DFT results

| Formula | Space group | Theory | V/N [Å³/atom] |
|---|---|---|---|
| Ca1 Cu1 Rh1 Sr1 | Amm2, orthorhombic | DFT (r2SCAN) | 24.8 |
| Cu4 Mg5 Ni1 | P4/mmm, tetragonal | DFT (r2SCAN) | 14.9 |